DFT results

r²SCAN with HSE06 band edges run on Sr3Ga2P4 (space group C2/c), interstitial P, in the growth that favours it most finished: E_form (EF at midgap) = 1.14 eV
r2SCAN meta-GGA run on Ba4HfRu3O12 (space group R-3m, no. 166) finished: total magnetic moment per atom = 0.00 μ_B/atom
DFT-LDA run on FePb4 (space group P4/mcc, no. 124), keeping the FeSn4 lattice finished: total magnetic moment per atom = 0.00 μ_B/atom
r2SCAN meta-GGA run on Rb2AgCuF6 (space group Fm-3m, no. 225) finished: volume per atom = 15.2 Å^3/atom
r2SCAN meta-GGA run on La5Pd2O12 (space group C2/m, no. 12) finished: ρλ along the worst axis = 181 ×10⁻¹⁶ Ω m², spin polarization of the current = -99 %
HSE06 with spin–orbit coupling run on Pt2GeO6 (space group C2/m, no. 12), hole carriers finished: maximum power factor divided by relaxation time at 300 K = 16 ×10¹⁰ W/(m K² s), maximum power factor divided by relaxation time at 600 K = 28 ×10¹⁰ W/(m K² s), maximum power factor divided by relaxation time at 900 K = 32 ×10¹⁰ W/(m K² s)
r2SCAN meta-GGA run on CdTe (space group P6422) finished: electron-phonon contribution to the band gap temperature coefficient at 300 K (fixed lattice) = -0.09 meV/K, electron-phonon zero-point renormalization of the band gap (fixed lattice) = -30 meV, electron-phonon renormalization of the band gap at 300 K (fixed lattice) = -50 meV
r²SCAN+rVV10 run on Zn0.896Cd0.104S (space group P63mc, no. 186), random substitutional alloy finished: E_form = -0.94 eV per atom
r²SCAN+rVV10 run on AcSbS (space group P4/nmm, no. 129), Mössbauer signal from 121Sb nuclei finished: δ(Sb) relative to InSb = -0.97 mm/s, eQV_zz(Sb) = 19.77 mm/s, EFG Vzz (Sb) = -45.1 ×10²¹ V/m², ηQ(Sb) = 0.00
OFR2 run on MgZnS2 (space group P-4m2, no. 115), biaxial ε∥ = -1%, (001) plane finished: volume per atom = 20.6 Å^3/atom
r²SCAN+rVV10 run on BaBi2F12 (space group P-1, no. 2) finished: E_form = -2.54 eV per atom
r2SCAN meta-GGA run on Ti4CuAg (space group P4/mmm, no. 123) finished: CIELAB lightness L* = 83, CIELAB a* = -3, CIELAB b* = 3, colour coordinate C* (CIELAB) = 4
HSE06+D3 run on SrB2Se4 (space group I422, no. 97) finished: volume per atom = 21.4 Å^3/atom
r2SCAN meta-GGA run on LaHfCuAs3 (space group P21/m) finished: average La Bader charge = 1.67 e, average Hf Bader charge = 1.84 e, average Cu Bader charge = 0.12 e, average As Bader charge = -1.21 e
rev-vdW-DF2 run on HoSCl (space group Pmmn), at 2 GPa (remark: doubtful: the cells may be in different spin or electronic states, so their differences needn't come from the stated change) finished: maximum local spin moment = 3.759 μB
HSE06 hybrid DFT run on Zr2TiO6 (space group P42/mnm, no. 136) finished: total magnetic moment per atom = 0.00 μ_B/atom